At the DFT (PBEsol) level, cubic ScTaMo<sub>4</sub> [F-43m, no. 216] shows a density of states within about 0.2 eV of the Fermi level of 0.500 states/eV per atom, a shear modulus (Hill average) of 69.32 GPa, a Young's modulus (Hill average) of 187.4 GPa, an elastic constant C11 of 288.3 GPa, an elastic constant C12 of 172.8 GPa and an elastic constant C44 of 78.31 GPa. At the PBEsol+D3 level, orthorhombic InAuSb<sub>2</sub> [Cmmm, no. 65] shows a density of states within about 0.2 eV of the Fermi level of 0.542 states/eV per atom and a mean Fermi velocity of 7.115 10⁵ m/s. According to DFT (r2SCAN), HfAu5 [P-62m] has a density of states within about 0.2 eV of the Fermi level of 0.519 states/eV per atom, a Drude plasma energy (mean over directions) of 5.245 eV, a Drude plasma energy (in the basal plane) of 4.899 eV, a Drude plasma energy (along c) of 5.877 eV, a resistivity times mean free path, ρλ (mean over directions) of 12.06 10⁻¹⁶ Ω m² and a resistivity times mean free path, ρλ (in the basal plane) of 14.51 10⁻¹⁶ Ω m². At the MS-PBEl level, YScAu2Si2 [P3m1] (on the lattice of YScAu2Ge2) (remark: doubtful: the average over energy may be far from the value at the Fermi level itself, and can even change the other way) shows a density of states within about 0.2 eV of the Fermi level of 0.320 states/eV per atom.